At the r²SCAN+SOC level, holes in Mg3TiO2(BO3)2 (Pmc2_1, no. 26) (remark: The holes are so heavy that they may hop rather than move in bands, which the calculation assumes) shows a thermopower at 300 K for a doping level of 1e+18 cm⁻³ of 802 μV K⁻¹, a thermopower at 300 K for a doping level of 1e+19 cm⁻³ of 603 μV K⁻¹, a thermopower at 300 K for a doping level of 1e+20 cm⁻³ of 406 μV K⁻¹ and a thermopower at 300 K for a doping level of 1e+21 cm⁻³ of 210 μV K⁻¹.

According to DFT-r2SCAN, NiAs-type IrSn (P63/mmc) (at 300 K) has a median mean free path of heat-carrying phonons of 17 nm, a κ-weighted median phonon speed of 2.1 km/s and a median phonon scattering time for heat-carrying modes of 7.9 ps.

At the r²SCAN+SOC level, Zr substituting for V (site 1 of 2) in Ta3NbV2C6 (P4mm) (1 in 8) shows a near-Fermi-level density of states (DOS, window half-width ≈ 0.4 eV) of 0.384 states/eV per atom.

At the r²SCAN+rVV10 with HSE06 band edges level, tetragonal NdOBr(001) on cubic ScAuSn(100) (remark: 4f levels left out) shows a VBO (NdOBr − ScAuSn) of -4.24 eV and a CBO (NdOBr − ScAuSn) of 1.10 eV.